DFT results

r2SCAN predicts that Ir2Ge3 (P63/mmc, No. 194) has a volumetric mass density of 11.93 g cm⁻³, a signed distance to the hull of all other phases (positive above) of 78 meV/atom, an atomization energy per atom of 5.42 eV atom⁻¹ and a DOS at the Fermi level of 0.29 per eV per atom. r²SCANh gives Ba8Pt8Te8SO47 (P1) a formation energy of -1.5 eV atom⁻¹. G0W0 with spin-orbit coupling gives Cd2SiS4 (I-42m, No. 121) a calculated E_gap of 3.7 eV. r2SCAN gives CASN (P21, No. 4) (remark: without LO-TO splitting) a highest phonon wavenumber at q = 0 (without LO–TO splitting) of 914 1/cm. r2SCAN gives Ti9Mn2Ru18B8 (P4/mbm) a formation energy of -0.6 eV atom⁻¹. r²SCAN+rVV10 with HSE06 band edges gives the I41/amd GdVO4 (110)/P21/c Ba3P14 (010) interface (remark: 4f levels left out) a valence-band offset (GdVO4 minus Ba3P14) of -3.21 eV and a conduction-band offset (GdVO4 minus Ba3P14) of -1.19 eV. r²SCAN+rVV10 with HSE06 band edges gives Ni (111) deposited on SnO2-terminated BaSnO3 (001) a φ_Bn of 0.01 eV. r²SCAN+rVV10 gives C12H12I2N2Zn (C2/c, No. 15) a mean atomic volume of 12 Å^3/atom. r2SCAN predicts that the (110) surface plane of MoMn2B4 (Immm, No. 71) has a work function φ of 4.7 eV. r2SCAN gives the (001) surface of BaPt2InSn (P21/m) (ending in half a plane of Ba over Sn) a work function φ of 1.9 eV. r2SCAN predicts that Ag5Sc2F12 (C2/m, No. 12) (remark: elastically unstable) has a C46 of -7.9 GPa. r²SCAN with HSE06 band edges predicts that a Mg(La) center in Ca2LaNbO6 (R3, No. 146) (under the most favorable growth conditions for the defect) (remark: further charges may be stable) has an energy of defect formation with the Fermi level at the gap centre of 0.23 eV.